- BaMn<sub>2</sub>Sn<sub>2</sub> (I4/mmm, tetragonal): r2SCAN average Ba vibrational frequency ω<sub>av</sub> 83 1/cm, average Mn vibrational frequency ω<sub>av</sub> 147 1/cm, average Sn vibrational frequency ω<sub>av</sub> 110 1/cm
- BaHf(BO3)2 (R-3c): r2SCAN average Ba vibrational frequency ω<sub>av</sub> 89 1/cm, average Hf vibrational frequency ω<sub>av</sub> 159 1/cm, average B vibrational frequency ω<sub>av</sub> 907 1/cm, average O vibrational frequency ω<sub>av</sub> 484 1/cm
- Zr<sub>2</sub>TiNi<sub>4</sub>Sb<sub>4</sub> (I-42m, tetragonal): r2SCAN average Zr vibrational frequency ω<sub>av</sub> 189 1/cm, average Ti vibrational frequency ω<sub>av</sub> 221 1/cm, average Ni vibrational frequency ω<sub>av</sub> 198 1/cm, average Sb vibrational frequency ω<sub>av</sub> 145 1/cm
- BaY<sub>2</sub>MnS<sub>5</sub> (I4/mcm, tetragonal): r2SCAN average Ba vibrational frequency ω<sub>av</sub> 77 1/cm, average Y vibrational frequency ω<sub>av</sub> 130 1/cm, average Mn vibrational frequency ω<sub>av</sub> 185 1/cm, average S vibrational frequency ω<sub>av</sub> 211 1/cm
- BeZnSi<sub>2</sub>As<sub>4</sub> (I-4, tetragonal): r2SCAN average Be vibrational frequency ω<sub>av</sub> 459 1/cm, average Zn vibrational frequency ω<sub>av</sub> 163 1/cm, average Si vibrational frequency ω<sub>av</sub> 346 1/cm, average As vibrational frequency ω<sub>av</sub> 185 1/cm
- chromium(II) chloride (CrCl<sub>2</sub>) (Pnnm, orthorhombic): r²SCAN+U average Cr vibrational frequency ω<sub>av</sub> 176 1/cm, average Cl vibrational frequency ω<sub>av</sub> 176 1/cm
- Ag<sub>2</sub>CdSnTe<sub>2</sub>Se<sub>2</sub> (Fmm2, orthorhombic): r²SCAN+rVV10 average Ag vibrational frequency ω<sub>av</sub> 77 1/cm, average Cd vibrational frequency ω<sub>av</sub> 90 1/cm, average Sn vibrational frequency ω<sub>av</sub> 132 1/cm, average Te vibrational frequency ω<sub>av</sub> 107 1/cm, average Se vibrational frequency ω<sub>av</sub> 141 1/cm
- Li<sub>2</sub>SeO<sub>4</sub>·H<sub>2</sub>O (P2<sub>1</sub>, monoclinic): r2SCAN average Li vibrational frequency ω<sub>av</sub> 418 1/cm, average H vibrational frequency ω<sub>av</sub> 1683 1/cm, average Se vibrational frequency ω<sub>av</sub> 335 1/cm, average O vibrational frequency ω<sub>av</sub> 433 1/cm
- Cs<sub>2</sub>NiO<sub>2</sub> (I4/mmm, tetragonal): r²SCAN+U+rVV10 average Cs vibrational frequency ω<sub>av</sub> 64 1/cm, average Ni vibrational frequency ω<sub>av</sub> 202 1/cm, average O vibrational frequency ω<sub>av</sub> 334 1/cm
- Sc<sub>4</sub>Ru<sub>7</sub>Ge<sub>6</sub> (Im-3m, cubic): r2SCAN average Sc vibrational frequency ω<sub>av</sub> 174 1/cm, average Ru vibrational frequency ω<sub>av</sub> 164 1/cm, average Ge vibrational frequency ω<sub>av</sub> 188 1/cm
- BaCu(PO<sub>4</sub>)F (P2<sub>1</sub>2<sub>1</sub>2<sub>1</sub>, orthorhombic): r2SCAN average Ba vibrational frequency ω<sub>av</sub> 96 1/cm, average Cu vibrational frequency ω<sub>av</sub> 206 1/cm, average P vibrational frequency ω<sub>av</sub> 632 1/cm, average O vibrational frequency ω<sub>av</sub> 494 1/cm, average F vibrational frequency ω<sub>av</sub> 262 1/cm
- HgZnSe2 (I-42d): r²SCAN+rVV10 average Hg vibrational frequency ω<sub>av</sub> 60 1/cm, average Zn vibrational frequency ω<sub>av</sub> 145 1/cm, average Se vibrational frequency ω<sub>av</sub> 155 1/cm
- AuSe<sub>2</sub>O<sub>5</sub> (C2/c, monoclinic): r²SCAN+rVV10 average Au vibrational frequency ω<sub>av</sub> 102 1/cm, average Se vibrational frequency ω<sub>av</sub> 248 1/cm, average O vibrational frequency ω<sub>av</sub> 415 1/cm
- Ba2Fe2O5 (Imma): r²SCAN+U average Ba vibrational frequency ω<sub>av</sub> 113 1/cm, average Fe vibrational frequency ω<sub>av</sub> 245 1/cm, average O vibrational frequency ω<sub>av</sub> 357 1/cm
- Ba<sub>2</sub>MgSe<sub>3</sub> (Pnma, orthorhombic): r²SCAN+rVV10 average Ba vibrational frequency ω<sub>av</sub> 86 1/cm, average Mg vibrational frequency ω<sub>av</sub> 252 1/cm, average Se vibrational frequency ω<sub>av</sub> 121 1/cm
- Ba<sub>3</sub>AgUS<sub>6</sub> (R-3c, rhombohedral): r²SCAN+rVV10 average Ag vibrational frequency ω<sub>av</sub> 36 1/cm, average Ba vibrational frequency ω<sub>av</sub> 88 1/cm, average U vibrational frequency ω<sub>av</sub> 120 1/cm, average S vibrational frequency ω<sub>av</sub> 200 1/cm